First-principles data

Ag2ZnSbS4 [I-4, no. 82] | r²SCAN | plasma energy ħω_p 1.03 eV | rms band velocity at the Fermi level 1.75 ×10⁵ m/s | resistivity–mean free path product (ρλ) 95.0 ×10⁻¹⁶ Ω m² | minimum unscreened plasma frequency 0.86 eV | Drude plasma energy (maximum over directions) 1.11 eV | electrical resistivity times electron mean free path (ρ·λ) for transport along the best axis 82.1 ×10⁻¹⁶ Ω m²
Sr2In7Sn [P-4m2, no. 115] | r²SCAN | plasma energy ħω_p 4.67 eV | rms band velocity at the Fermi level 9.47 ×10⁵ m/s | resistivity–mean free path product (ρλ) 23.1 ×10⁻¹⁶ Ω m² | minimum unscreened plasma frequency 1.83 eV | Drude plasma energy (maximum over directions) 5.57 eV | electrical resistivity times electron mean free path (ρ·λ) for transport along the best axis 16.6 ×10⁻¹⁶ Ω m²
TaWGe [P-62m, no. 189] | r²SCAN | plasma energy ħω_p 2.56 eV | rms band velocity at the Fermi level 3.71 ×10⁵ m/s | resistivity–mean free path product (ρλ) 29.0 ×10⁻¹⁶ Ω m² | minimum unscreened plasma frequency 2.08 eV | Drude plasma energy (maximum over directions) 3.33 eV | electrical resistivity times electron mean free path (ρ·λ) for transport along the best axis 17.0 ×10⁻¹⁶ Ω m²
Gd3In [Pm-3m, no. 221] | r²SCAN | plasma energy ħω_p 3.02 eV | rms band velocity at the Fermi level 3.64 ×10⁵ m/s | resistivity–mean free path product (ρλ) 21.3 ×10⁻¹⁶ Ω m² | transport spin polarization Pt 39 %
Ba2Pt4Zn3Sn [P-4m2, no. 115] | r²SCAN | plasma energy ħω_p 4.27 eV | rms band velocity at the Fermi level 6.04 ×10⁵ m/s | resistivity–mean free path product (ρλ) 17.2 ×10⁻¹⁶ Ω m² | minimum unscreened plasma frequency 2.43 eV | Drude plasma energy (maximum over directions) 4.94 eV | electrical resistivity times electron mean free path (ρ·λ) for transport along the best axis 13.1 ×10⁻¹⁶ Ω m²
Ag2PO4 [I4/mmm, no. 139] | r²SCAN | plasma energy ħω_p 1.98 eV | rms band velocity at the Fermi level 2.57 ×10⁵ m/s | resistivity–mean free path product (ρλ) 34.6 ×10⁻¹⁶ Ω m² | minimum unscreened plasma frequency 1.80 eV | Drude plasma energy (maximum over directions) 2.31 eV | electrical resistivity times electron mean free path (ρ·λ) for transport along the best axis 24.8 ×10⁻¹⁶ Ω m²
Ba4Ir3O10 [P2_1/c, no. 14] | r²SCAN | plasma energy ħω_p 0.57 eV | rms band velocity at the Fermi level 0.91 ×10⁵ m/s | resistivity–mean free path product (ρλ) 154 ×10⁻¹⁶ Ω m² | minimum unscreened plasma frequency 0.35 eV | Drude plasma energy (maximum over directions) 0.66 eV | electrical resistivity times electron mean free path (ρ·λ) for transport along the best axis 121 ×10⁻¹⁶ Ω m²
SrPd4GaSn2 [R-3m, no. 166] | r²SCAN | plasma energy ħω_p 5.36 eV | rms band velocity at the Fermi level 7.28 ×10⁵ m/s | resistivity–mean free path product (ρλ) 13.1 ×10⁻¹⁶ Ω m² | minimum unscreened plasma frequency 3.26 eV | Drude plasma energy (maximum over directions) 6.15 eV | electrical resistivity times electron mean free path (ρ·λ) for transport along the best axis 10.6 ×10⁻¹⁶ Ω m²
Sc6CuC4 [Cmcm, no. 63] | r²SCAN | plasma energy ħω_p 1.91 eV | rms band velocity at the Fermi level 2.74 ×10⁵ m/s | resistivity–mean free path product (ρλ) 42.2 ×10⁻¹⁶ Ω m² | minimum unscreened plasma frequency 0.86 eV | Drude plasma energy (maximum over directions) 3.05 eV | electrical resistivity times electron mean free path (ρ·λ) for transport along the best axis 18.0 ×10⁻¹⁶ Ω m²
Sc2MnGa3 [Fmmm, no. 69] | r²SCAN | plasma energy ħω_p 2.28 eV | rms band velocity at the Fermi level 2.75 ×10⁵ m/s | resistivity–mean free path product (ρλ) 28.1 ×10⁻¹⁶ Ω m² | minimum unscreened plasma frequency 1.67 eV | Drude plasma energy (maximum over directions) 2.99 eV | electrical resistivity times electron mean free path (ρ·λ) for transport along the best axis 17.8 ×10⁻¹⁶ Ω m²
HfZrAgAu [P4mm, no. 99] | r²SCAN | plasma energy ħω_p 4.23 eV | rms band velocity at the Fermi level 5.11 ×10⁵ m/s | resistivity–mean free path product (ρλ) 14.7 ×10⁻¹⁶ Ω m² | minimum unscreened plasma frequency 3.86 eV | Drude plasma energy (maximum over directions) 4.41 eV | electrical resistivity times electron mean free path (ρ·λ) for transport along the best axis 13.4 ×10⁻¹⁶ Ω m²
Ag6ZnGa5 [C2/m, no. 12] | r²SCAN | plasma energy ħω_p 7.75 eV | rms band velocity at the Fermi level 11.2 ×10⁵ m/s | resistivity–mean free path product (ρλ) 9.67 ×10⁻¹⁶ Ω m² | minimum unscreened plasma frequency 6.98 eV | Drude plasma energy (maximum over directions) 8.30 eV | electrical resistivity times electron mean free path (ρ·λ) for transport along the best axis 8.44 ×10⁻¹⁶ Ω m²